Within r²SCAN, stannite Cu2HgSnTe4 is found to have a lowest Γ-point phonon frequency excluding acoustic modes (imaginary reported as negative) of 35.34 cm-1, a linear CTE α_avg (300 K) of 9.812 ppm/°C, a Grüneisen constant γ at 300 K of 1.080, a constant-pressure heat capacity (Cp) at 300 K of 196.00 J/(mol K) and a 298.15 K entropy of 362.64 J/(mol K).

Within r²SCAN, V10Ge7 (P-31m) is found to have a hull distance of 27 meV atom⁻¹, an E_coh of 4.72 eV per atom, a DOS(EF) of 0.60 per eV per atom, a bare electronic specific heat coefficient γ of 24.0 mJ/(mol K²) and a density ρ of 7.06 g/cm³.

Sr4Pd4Si (P42/n) was studied in r²SCAN, where its hull distance equals 73 meV atom⁻¹, its E_coh equals 3.75 eV per atom, its DOS(EF) equals 0.45 per eV per atom, its bare electronic specific heat coefficient γ equals 9.63 mJ/(mol K²) and its density ρ equals 5.56 g/cm³.

SrCa4P8 (C2/m) was studied in r²SCAN, where its 50 K vibrational entropy equals 23 J/(mol K), its 100 K vibrational entropy equals 95 J/(mol K), its 200 K vibrational entropy equals 240 J/(mol K), its 298 K vibrational entropy equals 350 J/(mol K), its 600 K vibrational entropy equals 563 J/(mol K) and its 1000 K vibrational entropy equals 725 J/(mol K).

Within r²SCAN, La2Ni3RuAs4 (P-4m2) is found to have an E_coh of 4.84 eV per atom, a DOS(EF) of 0.31 per eV per atom, a bare electronic specific heat coefficient γ of 7.2 mJ/(mol K²) and a density ρ of 8.17 g/cm³.

La3Pd4Ga7 (C2/m) was studied in r²SCAN, where its hull distance equals 61 meV atom⁻¹, its E_coh equals 4.23 eV per atom, its DOS(EF) equals 0.45 per eV per atom, its bare electronic specific heat coefficient γ equals 15.0 mJ/(mol K²) and its density ρ equals 8.02 g/cm³.

Cs2Sb3O(PO4)3 (P-1) was studied in r²SCAN, where its 50 K vibrational entropy equals 80 J/(mol K), its 100 K vibrational entropy equals 187 J/(mol K), its 200 K vibrational entropy equals 361 J/(mol K), its 298 K vibrational entropy equals 496 J/(mol K), its 600 K vibrational entropy equals 792 J/(mol K) and its 1000 K vibrational entropy equals 1040 J/(mol K).

Within r²SCAN, Mg2Ni2AuZn5 (P4/mbm) is found to have a hull distance of 97 meV atom⁻¹, an E_coh of 2.56 eV per atom, a DOS(EF) of 0.35 per eV per atom, a bare electronic specific heat coefficient γ of 8.2 mJ/(mol K²), a density ρ of 7.81 g/cm³ and a spin-orbit-corrected formation energy per atom of -0.212 eV per atom.

Within PBEsol+DMFT, Co3PtNi2 (P2/m) (+1.5% uniaxial strain along [010]) is found to have an electronic specific heat coefficient of 111.72 mJ/(mol K²).

SmPd2Si2 (I4/mmm) was studied in r²SCAN, where its hull distance equals 0.0 meV atom⁻¹, its DOS(EF) equals 0.41 per eV per atom, its bare electronic specific heat coefficient γ equals 4.90 mJ/(mol K²) and its density ρ equals 8.02 g/cm³.

V3WAl2C2 (P3m1) was studied in r²SCAN, where its hull distance equals 45 meV atom⁻¹, its E_coh equals 6.01 eV per atom, its DOS(EF) equals 0.53 per eV per atom, its bare electronic specific heat coefficient γ equals 10.00 mJ/(mol K²), its density ρ equals 7.06 g/cm³ and its spin-orbit-corrected formation energy per atom equals -0.452 eV per atom.

Within r²SCAN+rVV10, amorphous Hf55Zr45 oxide (remark: a learned potential made the glass) is found to have a S_vib(300 K) of 2.36 k_B per atom and a ZPVE of 67.8 meV atom⁻¹.

Within PBEsol+DMFT, RuNi8 (I4/mmm) is found to have an electronic specific heat coefficient of 86.652 mJ/(mol K²).

Within PBEsol+DMFT, Ca2NiIn (P4/mmm) is found to have an electronic specific heat coefficient of 6.660 mJ/(mol K²).

YbCo2 (Fd-3m) was studied in r²SCAN, where its heat capacity Cv at 50 K equals 26.7 J/(mol K), its heat capacity Cv at 100 K equals 52.8 J/(mol K), its heat capacity Cv at 200 K equals 68.1 J/(mol K), its heat capacity Cv at 298 K equals 71.7 J/(mol K), its heat capacity Cv at 600 K equals 74.1 J/(mol K) and its heat capacity Cv at 1000 K equals 74.4 J/(mol K).

amorphous lanthanum strontium zirconium titanium oxide (Sr/(La+Sr+Zr+Ti) = 0.19, Zr/(La+Sr+Zr+Ti) = 0.17, Ti/(La+Sr+Zr+Ti) = 0.08) was studied in r²SCAN+rVV10 (remark: a learned potential made the glass), where its S_vib(300 K) equals 2.99 k_B per atom and its ZPVE equals 53.3 meV atom⁻¹.

CmTa2O7 (C2/m) was studied in r²SCAN, where its hull distance equals 86 meV atom⁻¹, its E_coh equals 7.02 eV per atom, its DOS(EF) equals 0.19 per eV per atom, its bare electronic specific heat coefficient γ equals 0.53 ×10⁻⁴ k_B/K per atom, its density ρ equals 9.82 g/cm³ and its total magnetic moment equals 6 μB per formula unit.

K3BaCu7S6 (C2/m) was studied in r²SCAN, where its 50 K vibrational entropy equals 80 J/(mol K), its 100 K vibrational entropy equals 230 J/(mol K), its 200 K vibrational entropy equals 457 J/(mol K), its 298 K vibrational entropy equals 612 J/(mol K), its 600 K vibrational entropy equals 899 J/(mol K) and its 1000 K vibrational entropy equals 1114 J/(mol K).

Within r²SCAN, CaMg4S5 (C2/m) is found to have a 50 K vibrational entropy of 10 J/(mol K), a 100 K vibrational entropy of 60 J/(mol K), a 200 K vibrational entropy of 174 J/(mol K), a 298 K vibrational entropy of 260 J/(mol K), a 600 K vibrational entropy of 425 J/(mol K) and a 1000 K vibrational entropy of 550 J/(mol K).

HfZr3H8 (I4/mmm) was studied in PET-OMAD-S (machine-learned potential), where its linear CTE α_avg (300 K) equals 10.55 ppm/°C, its Grüneisen constant γ at 300 K equals 2.279, its constant-pressure heat capacity (Cp) at 300 K equals 122.8 J/(mol K) and its 298.15 K entropy equals 147.0 J/(mol K).

Sr2Pd4AgBi3 (P-4m2) was studied in r²SCAN+rVV10, where its hull distance equals 20 meV atom⁻¹, its E_coh equals 3.82 eV per atom, its DOS(EF) equals 0.44 per eV per atom, its bare electronic specific heat coefficient γ equals 10.4 mJ/(mol K²), its density ρ equals 9.23 g/cm³ and its spin-orbit-corrected formation energy per atom equals -0.538 eV per atom.

ScCo2Ge2 (I4/mmm) was studied in r²SCAN, where its hull distance equals 16 meV atom⁻¹, its E_coh equals 4.70 eV per atom, its DOS(EF) equals 0.41 per eV per atom, its bare electronic specific heat coefficient γ equals 4.80 mJ/(mol K²) and its density ρ equals 7.02 g/cm³.

Within r²SCAN, Sr2RhPt3Ga4 (P-4m2) is found to have a hull distance of 0.0 meV atom⁻¹, an E_coh of 4.66 eV per atom, a DOS(EF) of 0.38 per eV per atom, a bare electronic specific heat coefficient γ of 8.9 mJ/(mol K²), a density ρ of 9.75 g/cm³ and a spin-orbit-corrected formation energy per atom of -0.900 eV per atom.

V2Ni9As (P4/mmm) was studied in r²SCAN, where its hull distance equals 52 meV atom⁻¹, its E_coh equals 4.67 eV per atom, its DOS(EF) equals 0.80 per eV per atom, its bare electronic specific heat coefficient γ equals 22.6 mJ/(mol K²) and its density ρ equals 8.84 g/cm³.